Computed values

Q: What does DFT-r2SCAN give for Ti₆PdSb in Fm3̄m?
A: The total magnetic moment per formula unit is 0.00 μB.

Q: What does DFT-r2SCAN give for Ti5Ga2Sb2 in Cmce?
A: The total magnetic moment per formula unit is 0.00 μB.

Task: estimate the DFT-r2SCAN result for TaNi4PdTe2 in I4/mmm.
Answer: total magnetic moment per formula unit 0.00 μB

Q: What does DFT-PBEsol give for Cs₂Zr₉Ru₁₂Al₅Sb₂ in P4̄m2?
A: The total magnetic moment per formula unit is 0.00 μB.

Task: estimate the DFT (LDA) result for VFe₂ in I4/mmm.
Answer: total magnetic moment per formula unit 3.0 μB

Q: What does r2SCAN+rVV10 give for NaLiCd₂Al₂F₁₂ in I4₁/acd?
A: The total magnetic moment per formula unit is 0.00 μB.